Within r²SCAN+U, Sn3Ni3Li4Sb2O16 [No. 8] is found to have a magnetic moment of 0.00 μB per formula unit.

Aurivillius-phase SrBi2Ta2O9 [Cmc21] was studied in hybrid DFT (HSE06), where its magnetic moment equals 0.00 μB per formula unit.

Within r²SCAN+rVV10, HgRaSe [No. 129] is found to have a magnetic moment of 0.00 μB per formula unit.

Within r²SCAN+rVV10, PbEuBr4 [R-3m] is found to have a magnetic moment of 6.99 μB per formula unit.

MnNiMo2O8 [C2/m] was studied in PBE+U (remark: another spin order may be lower), where its magnetic moment equals 7.00 μB per formula unit.

TaLi5O5 [No. 12] was studied in DFT (r2SCAN), where its magnetic moment equals 0.00 μB per formula unit.

Cd2MgTe3 [No. 9] was studied in r²SCAN+rVV10, where its magnetic moment equals 0.00 μB per formula unit.

Within DFT (r2SCAN), Ti4CO [No. 74] (remark: the magnetic order is undecided) is found to have a magnetic moment of 0.76 μB per formula unit.

Hf4Cr3S8 [No. 12] was studied in DFT (r2SCAN), where its magnetic moment equals 11.71 μB per formula unit.

Within DFT (r2SCAN), SiSbAs [No. 55] is found to have a magnetic moment of 0.00 μB per formula unit.

Within DFT (r2SCAN), Ga2GeTe [No. 122] is found to have a magnetic moment of 0.00 μB per formula unit.

Na3LaS3 [Pm-3m] was studied in r²SCAN+rVV10, where its magnetic moment equals 0.00 μB per formula unit.

Within DFT (r2SCAN), InCuPt2 [No. 123] is found to have a magnetic moment of 0.00 μB per formula unit.

Within r²SCAN+rVV10, InAlS2 [I4/mcm] is found to have a magnetic moment of 0.00 μB per formula unit.

Within HSE12, WFe2Zn [P4/mmm] (remark: another spin order may be lower) is found to have a magnetic moment of 5.81 μB per formula unit.

Within r²SCAN+U, Np2CdF11 [No. 72] is found to have a magnetic moment of 5.00 μB per formula unit.

Within DFT (r2SCAN), BeB2O4 [No. 9] is found to have a magnetic moment of 0.00 μB per formula unit.

Within DFT (r2SCAN), NiSO4 (nickel sulfate) [No. 63] is found to have a magnetic moment of 0.00 μB per formula unit.

Within DFT (r2SCAN), RbO3 (rubidium ozonide) [No. 4] is found to have a magnetic moment of 0.00 μB per formula unit.

RbInW2O8 [P-3m1] was studied in DFT (r2SCAN), where its magnetic moment equals 0.00 μB per formula unit.

zircon-type praseodymium chromate(V) was studied in hybrid DFT (HSE06) (remark: other calculations of this phase find no net moment), where its magnetic moment equals 3.0 μB per formula unit.

Within vdW-DF-cx, CoIrLaCa [No. 38] (remark: another spin order may be lower) is found to have a magnetic moment of 0.66 μB per formula unit.

CrRb2O3 [No. 64] was studied in PBE+U, where its magnetic moment equals 0.00 μB per formula unit.

Ti5C4Bi [No. 166] was studied in DFT (r2SCAN) (remark: the magnetic order is undecided), where its magnetic moment equals 0.00 μB per formula unit.